First-principles data

## (1 1 0)-oriented Er₃MgHg₄ surface (Im3̄m)
LDA results
surface energy γ: 1.10 J/m2

## Mg₃Ir₂Ga₉ (Immm)
r²SCAN results
mean Bader charge on magnesium atoms: 1.61 e
mean Bader charge on iridium atoms: -1.45 e
mean Bader charge on gallium atoms: -0.21 e

## K₂TiSi₆O₁₅ (P1̄)
HSE06 results
calculated band gap: 5.27 eV

## InAl₅N₄As₂ (R3)
TM results
calculated band gap: 0.75 eV

## Na₃La₂PuS₆ (C2/m)
r2SCAN+rVV10 results
me*: 21.00 m_0

## glassy germanium-selenium-sulfur (13 at.% Ge, 56 at.% Se and 31 at.% S)
r2SCAN+rVV10 results
remark: a learned potential made the glass
harmonic lattice specific heat CV at 500 K: 0.380 J g⁻¹ K⁻¹
harmonic lattice specific heat CV at 600 K: 0.384 J g⁻¹ K⁻¹

## Zr₂N₂S (P6₃/mmc)
derived from AMSET without the carriers' screening of phonons (r2SCAN's bands fitted to HSE06's, with spin-orbit coupling), and from the phonons' Boltzmann equation (r2SCAN) results
maximum p-type thermoelectric figure of merit at 600 K (κL scaled from 300 K): 0.0247

## quartz (SiO₂) (P3₂21), Ge–Ge complex (Ge_Si–Ge_Si)
PBE0 results
pair binding energy (Ge_Si⁰ + Ge_Si⁰ ⇌ (Ge_Si–Ge_Si)⁰, positive if bound): 0.01 eV